{"compound": "TiMo3", "space_group": "Cmmm, No. 65", "method": "PBE", "unit-cell volume (Z = 2) [Å³]": 127.2}
{"compound": "Mg7Hg8CdO16", "space_group": "C2/m, No. 12", "method": "B3LYP", "unit-cell volume [Å³]": 912.0, "number of atoms in the cell": 64, "volume per atom [Å³]": 14.25}